Simulation summary

At the HSE06 hybrid DFT level, TiTa₅NiPt in Pmm2, orthorhombic shows a unit cell volume (8 atoms) of 131.8 Å³ and a volume per atom of 16.47 Å³.

According to r2SCAN meta-GGA, ZrTi₃Si₄ in Pm, monoclinic has a unit cell volume of 124.2 Å³, a number of formula units Z of 1 and a volume per atom of 15.52 Å³.

According to PET-MAD-S 1.6 (machine-learned potential), HfZrCSe in P6₃mc, hexagonal has a unit cell volume of 129.0 Å³, a number of formula units Z of 2 and a volume per atom of 16.13 Å³.

According to HSE06 hybrid DFT, AgCuZnSiSe4 in I-4 has a unit cell volume of 368.0 Å³ and a number of formula units Z of 2.

According to OFR2, Al in Pm-3n, cubic has a unit cell volume (8 atoms) of 130.0 Å³.

According to GFN1-xTB (tight binding), GaB₄P₅ in Cm, monoclinic has a unit cell volume (Z = 2) of 277.0 Å³.

At the r2SCAN meta-GGA level, Ba2AgAl4Ge3 in P-4m2 shows a unit cell volume (Z = 1) of 229.3 Å³.

According to r2SCAN meta-GGA, Y₅PtZn₄ in P4/mmm, tetragonal has a unit cell volume (10 atoms) of 222.9 Å³ and a volume per atom of 22.29 Å³.

At the r2SCAN meta-GGA level, FeRh₄Zn₂Sn in P4/mmm, tetragonal shows a unit cell volume of 112.8 Å³, a number of formula units Z of 1 and a volume per atom of 14.10 Å³.

According to DFT-LDA, ordered GaTe₀.₅Se₀.₅ in P6₃mc, hexagonal has a unit cell volume of 209.7 Å³ and a number of atoms in the cell of 8.

At the PET-MAD-S 1.6+D3(BJ) (machine-learned potential) level, ordered In₀.₅Ga₀.₅As in P3m1, trigonal shows a unit cell volume of 101.0 Å³ and a number of atoms in the cell of 4.

According to DFT (PBEsol), Ba₃Zr₂Te₇ in I4/mmm, tetragonal has a unit cell volume (Z = 2) of 864.1 Å³ and a volume per atom of 36.00 Å³.

According to PET-OMat-S (machine-learned potential), Ag₂Au₃Bi in R32, rhombohedral has a unit cell volume (hexagonal axes) of 358.7 Å³ and a number of formula units Z of 3.

At the DFT (PBEsol) level, Ag₃GeS₄ in Pmn2₁, orthorhombic shows a unit cell volume of 344.4 Å³, a number of atoms in the cell of 16 and a volume per atom of 21.53 Å³.

At the GFN1-xTB (tight binding) level, SiGe in P6₃/mmc, hexagonal shows a unit cell volume of 74.30 Å³ and a number of formula units Z of 2.

At the LAK level, perovskite CsCaH3 in Pm-3m shows a unit cell volume (Z = 1) of 97.83 Å³.

According to PET-OMAD-S+D3(BJ) (machine-learned potential), MgTl₂Se₄ in R-3m, rhombohedral has a unit cell volume (hexagonal axes, Z = 3) of 557.9 Å³ and a volume per atom of 26.57 Å³.

At the HSE06 hybrid DFT level, SnSe2 in P-3m1 shows a unit cell volume (3 atoms) of 87.90 Å³ and a volume per atom of 29.30 Å³.

According to r2SCAN meta-GGA, alpha-NaFeO2-type KBiSe₂ has a unit cell volume (hexagonal axes, 12 atoms) of 367.1 Å³.

At the HSE06 hybrid DFT level, KHClI in Pm, monoclinic shows a unit cell volume (Z = 1) of 155.3 Å³.

According to r2SCAN meta-GGA, Li₄Y₃ScS₈ in R-3m, rhombohedral has a unit cell volume (hexagonal axes) of 950.9 Å³ and a number of formula units Z of 3.

According to HSE06 hybrid DFT, Hf2CB in P4/nmm has a unit cell volume (Z = 2) of 105.8 Å³.

At the DFT (PBEsol) level, In2MoO6 in P-31m shows a unit cell volume (Z = 1) of 106.4 Å³.

According to DFT (PBEsol), Cs₄CrGeBr₁₂ in R-3m, rhombohedral has a unit cell volume (hexagonal axes, Z = 3) of 1775 Å³.